| Compound | Space group | Method | Result |
|---|---|---|---|
| GdY<sub>2</sub>Pd<sub>3</sub>In<sub>3</sub> | Amm2, no. 38 | r²SCAN | unit cell volume (18 atoms) 394.2 Å³ |
| cubic perovskite potassium trifluorozincate | Pm-3m, no. 221 | r2SCAN+D4 | unit cell volume (Z = 1) 66.06 Å³; volume per atom 13.21 Å³ |
| hcp Nb | P63/mmc | SCAN | unit cell volume 36.80 Å³; number of atoms in the cell 2; volume per atom 18.40 Å³ |
| NbO | Pm-3m | PBE | unit cell volume 77.40 Å³; number of atoms in the cell 6 |
| Ba<sub>5</sub>NiCu<sub>4</sub> | Cmcm, no. 63 | r²SCAN | unit cell volume 1387 Å³; number of formula units Z 4; volume per atom 34.68 Å³ |
| KAsCO | R3m, no. 160 | PBEsol | unit cell volume (hexagonal axes) 330.6 Å³; number of formula units Z 3 |
| LiLa<sub>2</sub>CuO<sub>2</sub>Te<sub>2</sub> | P-4m2, no. 115 | PBEsol | unit cell volume 160.4 Å³; number of atoms in the cell 8 |
| tetragonal lanthanum dicarbide | - | PET-OMat-S (machine-learned potential) | unit cell volume 102.6 Å³; number of atoms in the cell 6; volume per atom 17.10 Å³ |
| Cd<sub>2</sub>OSe | Pnma, no. 62 | r²SCAN | unit cell volume (16 atoms) 325.3 Å³ |
| GaInSb<sub>2</sub> | C222, no. 21 | r²SCAN | unit cell volume (8 atoms) 204.5 Å³ |
| CdMg<sub>3</sub>Te<sub>4</sub> | R3m, no. 160 | SevenNet-l3i5 (machine-learned potential) | unit cell volume (hexagonal axes) 841.8 Å³; number of formula units Z 3; volume per atom 35.07 Å³ |
| Na<sub>5</sub>Sn | F-43m, no. 216 | r²SCAN | unit cell volume (Z = 4) 718.1 Å³ |
| LiPtPd<sub>2</sub> | P4/mmm, no. 123 | PET-OMat-S (machine-learned potential) | unit cell volume 58.10 Å³; number of atoms in the cell 4 |
| CsCl-type AlPt | - | PBEsol | unit cell volume (2 atoms) 28.67 Å³ |
| Y2C electride | R-3m | HSE06 | unit cell volume (hexagonal axes) 207.5 Å³; number of formula units Z 3; volume per atom 23.06 Å³ |
| LaAuSnS<sub>3</sub> | Cmcm, no. 63 | PET-OMat-S (machine-learned potential) | unit cell volume (24 atoms) 651.5 Å³; volume per atom 27.14 Å³ |
| RbTl2CO3F | P21/m | HSE06 | unit cell volume (16 atoms) 317.8 Å³; volume per atom 19.86 Å³ |
| ErNi2B2 | C2/c | r²SCAN | unit cell volume 235.2 Å³; number of formula units Z 4; volume per atom 11.76 Å³ |
| La<sub>2</sub>Ni<sub>3</sub>Pd<sub>2</sub>Au<sub>2</sub> | Fmm2, no. 42 | PBEsol | unit cell volume (36 atoms) 616.1 Å³ |
| Na<sub>5</sub>AuO<sub>3</sub> | C2/m, no. 12 | r²SCAN | unit cell volume (18 atoms) 272.2 Å³; volume per atom 15.12 Å³ |
| LaIn2HgSi | I4mm | r2SCAN+SOC | unit cell volume 245.9 Å³; number of atoms in the cell 10 |
| Pd7RhSe4S4 | P-4 | r²SCAN | unit cell volume 298.4 Å³; number of formula units Z 1; volume per atom 18.65 Å³ |
| InSb<sub>2</sub>Se<sub>4</sub>Br | C2/m, no. 12 | HSE06+D3 | unit cell volume (Z = 4) 834.2 Å³ |
| Ti<sub>2</sub>VAlC<sub>2</sub> | P6<sub>3</sub>mc, no. 186 | rev-vdW-DF2 | unit cell volume 143.8 Å³; number of formula units Z 2 |